DFT (r2SCAN) run on Pd2AuGa (P4/mmm) finished: ε_2 at 3 eV excluding the intraband (Drude) term = 13, ε_2 at 5 eV excluding the intraband (Drude) term = 6.0
r2SCAN+rVV10 run on CdAlSbS (R3m), at 600 K finished: median mean free path of heat carriers = 44 nm, median v_g of heat-carrying phonons = 2.2 km s⁻¹, median τ_ph (heat carriers) = 21 ps
WC run on CuSO4 (C2/c) finished: net magnetic moment μ = 0.2 Bohr magnetons per atom
r2SCAN+rVV10 with HSE06 band edges run on I-42d AgInSe2(110) on Pnma LaYO3(100) finished: E_v(AgInSe2) - E_v(LaYO3) = 1.65 eV, E_c(AgInSe2) - E_c(LaYO3) = -3.82 eV
DFT (r2SCAN) run on α-copper indium selenide, dilute Sn solute (remark: it replaces In; with a chemical potential of -1.78 eV for the replaced atom) finished: solution energy E_sol (elemental solute reference) = -0.36 eV
DFT (PBEsol) run on Sc2CoAl (P4/mmm) finished: elastic constant C12 = 62.70 GPa, elastic constant C13 = 79.74 GPa, elastic constant C33 = 102.7 GPa, elastic constant C44 = 68.68 GPa, largest local spin magnetic moment μ_spin = 0.730 μB, magnetocrystalline anisotropy K per atom (K > 0 for an easy axis) = 0.003 meV atom⁻¹
hybrid DFT (HSE06) run on Sn3As4 (P-43m) finished: optical permittivity ε_opt = 14.4, refractive index = 3.79, optical birefringence = 0.000, R (below E_g) = 0.339, electronic polarizability = 37.6 Å³ per formula unit
PET-MAD-S 1.6+D3(BJ) (machine-learned potential) run on C10F4N4S4 (P21/c) finished: enthalpy of formation = -0.2 eV per atom
DFT (r2SCAN) run on ordered InP0.25As0.25Sb0.5 (P-4m2), neutral P monovacancy (V_P), 32-atom host supercell, chemical potentials taken from the elemental phases finished: E_f = 2.6 eV
r2SCAN+rVV10 run on Tl2HfBr6 (R-3) finished: m_e* = 1.90 m_e
DFT (r2SCAN) run on Sc6PtGe2Se3 (C2/m) finished: spin contribution to the total magnetic moment with SOC = 0.00 μB per formula unit
DFT (r2SCAN) run on Mg6AgSn (P4/mmm) finished: elastic shear modulus = 25.1 GPa, Young's modulus E = 64.3 GPa, Poisson's coefficient ν = 0.28, mass per unit volume = 3.67 g/cm³, bulk modulus B = 49.0 GPa, universal anisotropy factor A_U = 0.04
DFT (r2SCAN) run on Pd7SbTe2 (I4/mmm) finished: enthalpy of formation = -0.3 eV per atom
a thermal average over PBEsol's bands (fitted to HSE06's, with spin-orbit coupling) run on ReAlGe (P4/nmm), carriers: holes finished: HSE06 hole conductivity mass m*_cond = 0.355 m_e
hybrid DFT (HSE06) run on NiAgIn4 (P4/mmm) finished: atomic volume = 22 Å³ per atom
r2SCAN+rVV10 run on HfZr2Se6 (P-31m) finished: electron effective mass for density of states calculations = 1.7 m_e, effective density of states in the conduction band at 300 K = 5.8e+19 cm^-3, ΔE to next CB = 0.33 eV, effective mass of a hole (m*_h) = 0.54 m_e, effective hole mass for density of states calculations = 2.0 m_e, effective density of states for holes at T = 300 K = 7e+19 cm^-3
r2SCAN+U run on Li4Cr2Si3O10 (C2/c) finished: distance to the convex hull = 67 meV atom⁻¹, mass per unit volume = 3.02 g/cm³
DFT (r2SCAN) run on LuPd2Si2 (I4/mmm) finished: Lu 5d contribution to N(E_F) in states per eV per Lu atom = 0.56, Lu 4f contribution to N(E_F) in states per eV per Lu atom = 0.002, Pd 4d contribution to N(E_F) in states per eV per Pd atom = 0.32, Si 3p contribution to N(E_F) in states per eV per Si atom = 0.31
r2SCAN+U run on AgBiCo2F8 (Cmmm) finished: elastic shear modulus = 15.3 GPa, Young's modulus E = 43.1 GPa, Poisson's coefficient ν = 0.41, mass per unit volume = 5.57 g/cm³, bulk modulus B = 79.1 GPa, universal anisotropy factor A_U = 31
DFT (r2SCAN) run on ordered Cd0.2Zn0.8Te0.8S0.2 (Imm2), O interstitial (O_i) finished: binding energy of a single interstitial O atom = 0.48 eV, volume change on inserting one O atom = 11.3 Å³, change in the cell's net magnetic moment due to a single oxygen interstitial = 0.00 μB
WC run on HfNbSi2C4 (Pm), SL with (m, n) = (1, 1) finished: density of states N(E) averaged over approximately E_F ± 0.4 eV = 0.285 states/eV per atom
r2SCAN+rVV10 run on SrYMnSe4 (P21/m) finished: elastic stiffness constant C11 = 88.4 GPa, elastic stiffness constant C12 = 34.1 GPa, elastic stiffness constant C13 = 25.1 GPa, elastic stiffness constant C22 = 75.7 GPa, elastic stiffness constant C23 = 30.3 GPa, elastic stiffness constant C33 = 83.8 GPa
r2SCAN+U run on SrNp2F11 (Ibam) finished: unsigned on-site spin magnetic moment (Np, w/ SOC) = 2.03 μB, spin contribution to the total magnetic moment with SOC = 4.70 μB per formula unit
DFT (PBEsol) run on CsLiZnTe2 (P3m1) finished: lowest zone-centre optic mode frequency (negative when imaginary) = 44.97 cm-1
DFT (r2SCAN) run on SrFeOSe (Cmc21) finished: m_e* = 1.30 m_e
DFT (r2SCAN) run on ScTaB4 (P6/mmm) finished: elastic shear modulus = 250 GPa, Young's modulus E = 564 GPa, Poisson's coefficient ν = 0.13, mass per unit volume = 7.89 g/cm³, bulk modulus B = 250 GPa, universal anisotropy factor A_U = 0.17
r2SCAN+rVV10 with HSE06 band edges run on ordered AgAlTe1.5Se0.5 (C2), Se-on-Al antisite (Se_Al), at the chemical potential limit most favorable to the defect finished: defect formation energy at the valence band maximum (q = +1) = 1.99 eV, defect formation energy at the valence band maximum (q = 0) = 2.41 eV, defect formation energy at the valence band maximum (q = -1) = 3.27 eV, defect formation energy at the valence band maximum (q = -2) = 4.92 eV, defect formation energy at the valence band maximum (q = -3) = 6.61 eV
DFT (r2SCAN) run on PtBe5 (F-43m) finished: ratio of bulk modulus to shear modulus = 0.99, longitudinal sound velocity = 7.35 km s⁻¹, transverse sound velocity = 4.82 km s⁻¹, Debye velocity = 5.28 km s⁻¹, Debye temperature θ_D = 760 K, minimal lattice thermal conductivity (k_min) = 2.2 W/m·K
r2SCAN+U run on Rb3CaMn2F9 (P-3m1) finished: EFG tensor eigenvalue V_zz for Ca = -0.27 ×10²¹ V/m², Ca quadrupolar asymmetry parameter η_Q = 0.00, Ca NQCC (absolute value) = 0.266 MHz, maximum calcium nuclear quadrupole resonance (NQR) frequency = 0.057 MHz, EFG tensor eigenvalue V_zz for Mn = 0.112 ×10²¹ V/m², Mn quadrupolar asymmetry parameter η_Q = 0.00
r2SCAN+rVV10 run on C22H34Cu2I2O4S4 (C2/m) finished: ratio of bulk modulus to shear modulus = 1.77, longitudinal sound velocity = 3.41 km s⁻¹, transverse sound velocity = 1.94 km s⁻¹, Debye velocity = 2.15 km s⁻¹, Debye temperature θ_D = 298 K, minimal lattice thermal conductivity (k_min) = 0.87 W/m·K
r2SCAN+U run on KNbWO6 (P2) finished: mass per unit volume = 5.61 g/cm³, E_hull (compound itself excluded from the hull) = -10 meV atom⁻¹
r2SCAN+rVV10 run on ordered BeGe0.5Si0.5N2 (I-4), (100)-oriented surface finished: surface energy σ = 4.0 J m-2